Simulation summary

formula	space group	system	method	remark	result	lab value
Li3Y2PaTe6	C2/m	-	r2SCAN+rVV10	-	magnetic moment 0.00 μB per atom	-
Zr4CoZn3	P4/mmm	-	r2SCAN with spin–orbit coupling	-	orbital moments (spins along c, Co) 0.054 μB; orbital moments (spins along a, Co) 0.056 μB	-
Ta3V3Rh2	Pmm2	-	r2SCAN	-	interband ε2 (0.5 eV) 104; interband ε2 (0.75 eV) 79; interband ε2 (1 eV) 52; interband ε2 (1.25 eV) 52; interband ε2 (1.5 eV) 55; interband ε2 (2 eV) 42	-
BaAg5	F-43m	-	r2SCAN	-	colour CIELAB (L*) 81; colour CIELAB (a*) 3; colour CIELAB (b*) 6; colour CIELAB (C*) 6	-
BaMg2As2	I4/mmm, #139	-	r2SCAN+rVV10	-	shear modulus 24.8 GPa; Young's modulus 63.2 GPa; Poisson ratio 0.27; density 4.37 g/cm³; hydrostatic bulk modulus 45.9 GPa; universal anisotropy index 1.3	-
ordered Hf0.5Zr0.5O2	Pc, #7	C atom occupying an O lattice site neighboring an Al atom occupying a Hf lattice site, an ordered alloy	HSE06	-	binding energy (positive if they attract) (Fermi level at the conduction band's bottom) -0.27 eV; binding energy (positive if they attract) (between neutral defects) 3.36 eV	-
TlAg2CoF8	P2/m	-	HSE06	-	calculated least direct gap 2.28 eV; calculated band gap with spin-orbit coupling 2.22 eV	-
FeAl2O4	P1	-	r2SCAN+U shifted to the HSE06 gap	-	refractive index at long wavelengths 1.79; electronic permittivity 3.21; refractive index at 589 nm 1.82; birefringence at long wavelengths 0.008; birefringence at 589 nm 0.009; Abbe number 48	FeAl2O4 (hercynite, Fd-3m): refractive index = 1.835 (at 589 nm)
Ca5SnS6	C2/m, #12	electron transport	HSE06 with spin–orbit coupling	-	Seebeck coefficient at 300 K (doping 1e+18 per cm³) -502 μV/K; Seebeck coefficient at 300 K (doping 1e+19 per cm³) -306 μV/K; Seebeck coefficient at 300 K (doping 1e+20 per cm³) -130 μV/K; Seebeck coefficient at 300 K (doping 1e+21 per cm³) -29 μV/K	-
alpha-PbO2-type germanium oxide	Pbcn, #60	at 600 K	r2SCAN	-	frequency below which heat is carried (50%) 114 cm-1; frequency below which heat is carried (90%) 364 cm-1	-
Sr3CoNbO7	Cm, #8	-	r2SCAN+U	-	energy above hull 48 meV/atom; density 5.36 g/cm³	-
Ba2ZrS4	I4/mmm	-	HSE06	-	complexity factor of the electrons in HSE06 5.7; electron mass in HSE06, in the lightest direction 0.20 mₑ; least vertical distance from the electrons' band to the next, near its edge, in HSE06 0.99 eV; assured complexity factor of the electrons in HSE06 4.5; assured density-of-states mass of the electrons in HSE06 0.80 mₑ; least vertical distance from the electrons' band to the next, near its edge, in HSE06, up to 5 eV 0.99 eV	-
Mg2Zr3PdPt2Al	Amm2, #38	-	r2SCAN	-	elastic constant (C44) 49.9 GPa; elastic constant (C55) 72.2 GPa; elastic constant (C66) 62.7 GPa	-
La2Pt4GeP3	P-4m2, #115	-	r2SCAN	-	unscreened plasma energy of free electrons 4.00 eV; least unscreened plasma energy over polarisations 2.99 eV; lowest plasmon 15.35 eV; sunlight absorbed by an opaque piece 49 %; daylight through a 10 nm film 30 %; width of hyperbolic range 0.00 eV	-
zinc fluorotitanate	Fm-3m, #225	-	r2SCAN	-	volume 14.6 Å³ per atom	-
NiPt12O16	P-1, #2	-	r2SCAN+U	-	magnetic moment 0.07 μB per atom	-
Ca2Ir3PdAs4	P-4m2, #115	-	r2SCAN	-	resistivity times mean free path along worst axis 54.8 ×10⁻¹⁶ Ω m²	-
Ba2Sr2P2O	I4/mmm, #139	-	GW (G0W0@r2SCAN)	-	calculated band gap 1.49 eV	-
Cu2HfTe3	C2/m	Te vacancy, site 4i at 0.42 0 0.64, in the growth that favours it most	r2SCAN with HSE06 band edges	-	formation energy with Fermi level in mid gap 2.81 eV	-
perovskite-type LaRh3B	-	-	r2SCAN	-	site moments (Rh) 0.20 μB	-
Co13Ga3	Amm2, #38	-	r2SCAN	-	bulk modulus 185 GPa	-
AsTe	P-3m1	-	r2SCAN with spin–orbit coupling	The undoped crystal's own electrons and holes change the coefficient by 10 μV/K or more up to 10¹⁹ per cm³ at 300 K, up to 10²⁰ at 600 K and up to 10²⁰ at 900 K, and the second set's often at heavier doping and lower temperature too. Those values, of which some even have their sign reversed, hang on the overlap, and on giving electrons and holes the same relaxation time. r2SCAN can close a real gap	undoped conductivity over relaxation time (300 K) 5.2 ×10¹⁸ per Ω m s; undoped conductivity over relaxation time (600 K) 12 ×10¹⁸ per Ω m s; undoped conductivity over relaxation time (900 K) 18 ×10¹⁸ per Ω m s	-
LiInGe2O6	C2/c	-	r2SCAN shifted to the HSE06 gap	-	refractive index at 589 nm (at 31° from a) 1.79; refractive index at 589 nm (along b) 1.80; refractive index at 589 nm (at 12° from c) 1.81	-
alpha-lithium metaaluminate	R-3m, #166	-	G0W0 with the Bethe-Salpeter equation (from r2SCAN)	-	energy of the lowest direct exciton by G0W0 and the Bethe-Salpeter equation 9.48 eV; calculated binding energy of the exciton that the optical gap counts 0.76 eV	-